Simulation summary

## La3Y2Pt3 in P63/mcm
r2SCAN results
total magnetic moment per formula unit: 0.00 μB

## UO2I in Cmcm
r2SCAN+rVV10 results
total magnetic moment per formula unit: 0.00 μB

## NiFe in Pm-3m
PBE results
total magnetic moment per formula unit: 3.54 μB

## NdFeO3 in Pnma
PBE+D3 results
remark: in its own antiferromagnetic order; 4f moments left out
total magnetic moment per formula unit: 0.00 μB

## La2CuTi4O12 in Cmmm
HSE06 results
total magnetic moment per formula unit: 0.00 μB

## Ac2Th2O6Te in P4/nmm
r2SCAN results
total magnetic moment per formula unit: 0.00 μB

## Th3Ni3Sb4 in I-43d
r2SCAN results
total magnetic moment per formula unit: 0.00 μB

## La3ReO6Cl3 in P63/m
r2SCAN+rVV10 results
total magnetic moment per formula unit: 0.00 μB